First-principles data

formula  space group  method  result
NaGaTe2  I4/mcm  DFT-HSE06  unit-cell volume 464.5 Å³; number of formula units Z 4
LuS2  P21/c  SevenNet-0 (machine-learned potential)  cell volume V (12 atoms) 230.1 Å³
SrZnW2O8  I-4  DFT-PBEsol  cell volume V (24 atoms) 300.8 Å³
BaCaS2  R-3m  PBEsol+D3  cell volume V (hexagonal axes, 12 atoms) 318.0 Å³
WGeO4  P4/mmm  rev-vdW-DF2  cell volume V 59.02 Å³; number of formula units Z 1
Sr5BiNi2O10  I4/mmm  DFT-r2SCAN  conventional cell volume (36 atoms) 492.8 Å³
YScGa2O6  P-3  MACE-MPA-0 (machine-learned potential)  unit-cell volume (Z = 3) 358.9 Å³
Co2NiRu5Ge2Si6  P1  MACE-MPA-0 (machine-learned potential)  unit-cell volume (16 atoms) 204.6 Å³
Al7NP6  R3m  DFT-r2SCAN  volume of the unit cell (hexagonal axes, 42 atoms) 796.6 Å³; volume per atom 18.97 Å³
V3MoP4  P-6m2  DFT-r2SCAN  cell volume V 108.5 Å³; number of atoms in the cell 8
KGdGeS4  P21  DFT-r2SCAN  conventional cell volume (14 atoms) 362.5 Å³; volume per atom 25.89 Å³
NaLi2NiBe2Ga4As4  R-3m  DFT-PBEsol  cell volume V (hexagonal axes, 42 atoms) 714.4 Å³